Computed values

Within r2SCAN, K3Ag3Sb2 in R-3m is found to have a conventional cell volume (hexagonal axes, 24 atoms) of 746.7 Å³. SiWO5 in Pm was studied in PBEsol, where its volume of the unit cell (7 atoms) equals 94.73 Å³. LaNiRuGe2 in I-4m2 was studied in HSE12s, where its unit cell volume equals 178.5 Å³, its number of atoms in the cell equals 10 and its volume per atom equals 17.85 Å³. HfTi3Si8 in C222 was studied in PBE, where its conventional cell volume equals 353.3 Å³ and its number of formula units Z equals 2. In2PAs in P3m1 was studied in PBE, where its volume of the unit cell equals 113.0 Å³ and its number of formula units Z equals 1. Within PBE, Fe4Pt4NiPd3 in P1 is found to have a unit cell volume of 170.6 Å³ and a number of formula units Z of 1. Y2Pd2Ge in Immm was studied in MACE-MPA-0 (machine-learned potential), where its volume of the unit cell (10 atoms) equals 209.8 Å³. Ga2Te3 in Pnnm was studied in r2SCAN+rVV10, where its volume of the unit cell equals 635.8 Å³ and its number of atoms in the cell equals 20. Y3Ni4Zn4 in Immm was studied in r2SCAN, where its volume of the conventional unit cell equals 369.2 Å³, its number of formula units Z equals 2 and its volume per atom equals 16.78 Å³. Within RPBE, W in Im-3m is found to have a volume of the unit cell (2 atoms) of 32.63 Å³. Within MACE-MPA-0 (machine-learned potential), Mg4ZrSnO8 in F-43m is found to have a cell volume V of 658.8 Å³ and a number of formula units Z of 4. Within r2SCAN, CsPd3Bi5 in P6mm is found to have a unit cell volume (Z = 1) of 283.2 Å³. Mg3ZnSe4 in Cmmm was studied in r2SCAN, where its cell volume V equals 321.4 Å³ and its number of formula units Z equals 2. Fe3Co3Pt2 in P-6m2 was studied in r2SCAN, where its unit cell volume equals 101.0 Å³ and its number of atoms in the cell equals 8. Ti4Ru3Pt in Pmmm was studied in r2SCAN, where its conventional cell volume equals 117.5 Å³ and its number of atoms in the cell equals 8. Se in Pm-3m was studied in LDA, where its unit cell volume equals 21.20 Å³ and its number of atoms in the cell equals 1. Within PET-MAD-S 1.6+D3(BJ) (machine-learned potential), MgZn3S4 in P3m1 is found to have a conventional cell volume of 160.3 Å³, a number of formula units Z of 1 and a volume per atom of 20.04 Å³. Within PBE, Sn2GePb in P3m1 is found to have a conventional cell volume (Z = 1) of 139.5 Å³. Within PBEsol, CdPbSSe in R3m is found to have a unit-cell volume (hexagonal axes) of 374.1 Å³ and a number of atoms in the cell of 12. HfSb2 in P4/nmm was studied in HSE06, where its volume of the unit cell (6 atoms) equals 144.0 Å³. PtSn(NH3)4Cl6 in Cmce was studied in r2SCAN+rVV10, where its cell volume V equals 1320 Å³, its number of formula units Z equals 4 and its volume per atom equals 13.75 Å³. Within optB88-vdW, Cd4HgS5 in I-4m2 is found to have a unit cell volume of 520.8 Å³, a number of formula units Z of 2 and a volume per atom of 26.04 Å³. Ti6Al2O in Fm-3m was studied in MS2, where its volume of the conventional unit cell equals 538.2 Å³ and its number of atoms in the cell equals 36. Within PBEsol, HgCd3S3Te in R3m is found to have a unit cell volume (hexagonal axes) of 650.3 Å³, a number of atoms in the cell of 24 and a volume per atom of 27.10 Å³. Within r2SCAN, Ta4InC3 in P6_3/mmc is found to have a conventional cell volume (Z = 2) of 213.1 Å³ and a volume per atom of 13.32 Å³. ScMoC2 in P6_3/mmc was studied in r2SCAN, where its unit cell volume (8 atoms) equals 88.62 Å³. Within HSE06, LaNiSi2 in R-3m is found to have a volume of the conventional unit cell (hexagonal axes) of 217.2 Å³ and a number of formula units Z of 3. YFeScCrN4 in Imma was studied in r2SCAN, where its volume of the unit cell equals 350.7 Å³, its number of formula units Z equals 4 and its volume per atom equals 10.96 Å³. SrLaOs2N4 in I4/mmm was studied in r2SCAN, where its unit cell volume equals 229.9 Å³, its number of formula units Z equals 2 and its volume per atom equals 14.37 Å³. Within r2SCAN, La2Mn2O3S2 in I4/mmm (remark: not the ground state) is found to have a unit cell volume of 307.2 Å³, a number of formula units Z of 2 and a volume per atom of 17.06 Å³. monoclinic Ga2Se3 was studied in PBEsol, where its cell volume equals 489.3 Å³, its number of formula units Z equals 4 and its volume per atom equals 24.47 Å³. TiNbZn2 in P4/mmm was studied in HSE06, where its unit cell volume (4 atoms) equals 62.49 Å³.